Calculated properties

## TiMo2Ni9 (R3m)
PBEsol results
unit cell volume (hexagonal axes, 36 atoms): 411.2 Å³
volume per atom: 11.42 Å³

## hexagonal sodium zinc germanide NaZnGe (P-6m2)
r²SCAN results
cell volume V: 174.0 Å³
number of formula units Z: 3

## Ni2Si (Pnma)
r2SCAN-L results
conventional cell volume: 130.7 Å³
number of formula units Z: 4

## alpha-MnS (Fm-3m)
PBE results
remark: not the ground state
conventional cell volume (Z = 4): 131.8 Å³
volume per atom: 16.47 Å³

## tetragonal zinc tin sulfide ZnSnS2 (P4mm)
rev-vdW-DF2 results
unit cell volume: 90.28 Å³
number of formula units Z: 1
volume per atom: 22.57 Å³

## monoclinic lead tin selenide PbSn5Se6 (C2/m)
MACE-MPA-0 (machine-learned potential) results
unit-cell volume (Z = 2): 673.6 Å³
volume per atom: 28.07 Å³

## tetragonal Rh2BaAsP (I4mm)
rSCAN results
volume of the unit cell: 208.4 Å³
number of formula units Z: 2

## Ti3Pt2NiSi3 (Cm)
HSE06 results
unit cell volume: 569.1 Å³
number of formula units Z: 4

## trigonal strontium bismuth oxide SrBi2O6 (P-31m)
r²SCAN results
cell volume V: 144.4 Å³
number of atoms in the cell: 9

## hexagonal silver scandium oxide AgScO2 (P63/mmc)
PET-OMAD-S (machine-learned potential) results
unit cell volume: 108.3 Å³
number of atoms in the cell: 8

## CaCo4As2 (P42/mnm)
MACE-MPA-0 (machine-learned potential) results
unit cell volume: 195.4 Å³
number of formula units Z: 2
volume per atom: 13.96 Å³

## Ga3Se2S (P3m1)
r2SCAN+D3(BJ) results
cell volume V (Z = 2): 280.9 Å³

## CaRu2GeAs (I4mm)
HSE06 results
volume of the conventional unit cell (10 atoms): 178.1 Å³

## Na2Ba2(O2)3 (C2/m)
r²SCAN results
cell volume (Z = 4): 610.4 Å³

## tetragonal dysprosium iridium silicide DyIrSi3 (I4mm)
r²SCAN results
volume of the conventional unit cell (10 atoms): 169.6 Å³

## L11 PdPt (R-3m)
LAK results
unit cell volume (hexagonal axes): 96.45 Å³
number of formula units Z: 3

## Hf5Bi4 (I4/m)
PBEsol results
volume of the unit cell: 451.3 Å³
number of atoms in the cell: 18
volume per atom: 25.07 Å³

## tetragonal intermetallic Ta12Os3Ir (I4/mmm)
r²SCAN results
unit cell volume (32 atoms): 542.8 Å³

## La3Ir2 (R-3)
r²SCAN results
unit cell volume (hexagonal axes, Z = 9): 1201 Å³

## orthorhombic lanthanum nickel silicide La3Ni4Si4 (Immm)
r²SCAN results
volume of the conventional unit cell (Z = 2): 406.6 Å³

## cubic vanadium chromium manganese silicide VCrMnSi (F-43m)
r²SCAN results
remark: doubtful
cell volume V (Z = 4): 188.1 Å³

## In2PAs (P-4m2)
LDA results
unit cell volume: 104.4 Å³
number of atoms in the cell: 4

## C4H5BrClN3 (P-1)
rVV10 results
cell volume V (Z = 2): 330.3 Å³
volume per atom: 11.79 Å³

## tetragonal intermetallic Mn3Cu3CdAl5 (P4mm)
MACE-MPA-0 (machine-learned potential) results
unit-cell volume: 163.5 Å³
number of formula units Z: 1